According to r2SCAN+rVV10, orthorhombic copper indium bromide CuIn₂Br₃ (space group Cmcm) has a magnetic moment per formula unit of 0.00 μB. According to r²SCAN, LaPd (space group Cmcm) has a magnetic moment per formula unit of 0.00 μB. At the r²SCAN level, trigonal cesium mercury aluminum telluride CsHg₂AlTe₄ (space group P3₁21) shows a magnetic moment per formula unit of 0.00 μB. At the r²SCAN level, tetragonal hafnium titanium iron antimonide Hf₈Ti₂FeSb₅ (space group I422) shows a magnetic moment per formula unit of 2.10 μB. At the PBE+U level, Ba3YFeO6 (space group R-3c) (remark: another spin order may be lower) shows a magnetic moment per formula unit of 5.00 μB. At the r²SCAN level, D022 VPt₃ (space group I4/mmm) shows a magnetic moment per formula unit of 0.00 μB. At the r²SCAN level, Mn2RhGe (space group F-43m) (remark: the magnetic order is undecided) shows a magnetic moment per formula unit of 0.31 μB. At the r2SCAN+U level, rhombohedral scandium vanadium fluoride ScVF₆ (space group R-3) (remark: the magnetic order is undecided) shows a magnetic moment per formula unit of 2.0 μB. According to r²SCAN, monoclinic Sc₈GaSn₂ intermetallic (space group C2/m) has a magnetic moment per formula unit of 2.0 μB. According to r2SCAN+rVV10, GaRuO4 (space group P21/c) has a magnetic moment per formula unit of 0.00 μB. According to r2SCAN+rVV10, tetragonal tantalum tungsten telluride Ta₂WTe (space group P4/nmm) has a magnetic moment per formula unit of 0.00 μB. At the r²SCAN level, orthorhombic ZrCrAl intermetallic (space group Imma) shows a magnetic moment per formula unit of 1.00 μB. At the r²SCAN level, orthorhombic cadmium manganese hafnium oxide CdMnHf₂O₆ (space group Pmc2₁) shows a magnetic moment per formula unit of 0.00 μB. At the r2SCAN+rVV10 level, triclinic palladium protactinium fluoride PdPaF₆ (space group P-1) shows a magnetic moment per formula unit of 1.00 μB. At the r²SCAN level, monoclinic strontium copper manganese selenide SrCuMnSe₃ (space group P2₁/m) shows a magnetic moment per formula unit of 4.02 μB. At the r²SCAN level, orthorhombic strontium aluminum sulfide SrAl₂S₄ (space group Cccm) shows a magnetic moment per formula unit of 0.00 μB. At the r²SCAN level, tetragonal chromium niobium oxide CrNb₅O₆ (space group I4/mmm) shows a magnetic moment per formula unit of 0.00 μB. At the r2SCAN+rVV10 level, Cs2LiScBr6 (space group P-6m2) shows a magnetic moment per formula unit of 0.00 μB. According to r²SCAN, tetragonal niobium vanadium germanide Nb₄VGe₃ (space group I4/mcm) has a magnetic moment per formula unit of 0.00 μB. According to r²SCAN, rhombohedral barium bismuth iodide Ba₂BiI (space group R-3m) has a magnetic moment per formula unit of 0.00 μB. At the r2SCAN+D4 level, ThTeI2 (space group Pnma) shows a magnetic moment per formula unit of 0.00 μB. At the r²SCAN level, hexagonal La₃PdCu₅ intermetallic (space group P-62m) shows a magnetic moment per formula unit of 0.00 μB. According to r2SCAN+rVV10, rhombohedral YAuSn intermetallic (space group R3m) has a magnetic moment per formula unit of 0.00 μB. According to PBE, orthorhombic BaI₂ (space group Pnma) has a magnetic moment per formula unit of 0.00 μB. According to r²SCAN, trigonal tantalum niobium chromium carbide Ta₃Nb₂CrC₆ (space group P3m1) (remark: another spin order may be lower) has a magnetic moment per formula unit of 2.25 μB. At the HSE06 level, orthorhombic BaSeO₄ (space group Pnma) shows a magnetic moment per formula unit of 0.00 μB. According to r2SCAN+rVV10, orthorhombic Hg₂GeO₄ (space group Ccce) has a magnetic moment per formula unit of 0.00 μB. At the PBEsol level, Co4Rh5Zn (space group P4/mmm) shows a magnetic moment per formula unit of 7.68 μB. At the r²SCAN level, beta-InSe (space group P6₃/mmc) shows a magnetic moment per formula unit of 0.00 μB. At the PBE+U level, Cd3FeCoO6 (space group R-3c) shows a magnetic moment per formula unit of 0.00 μB. According to r²SCAN, orthorhombic cesium sodium cadmium oxide CsNaCdO₂ (space group Pnma) has a magnetic moment per formula unit of 0.00 μB. At the r²SCAN level, KAlWO5 (space group P21/m) shows a magnetic moment per formula unit of 0.00 μB.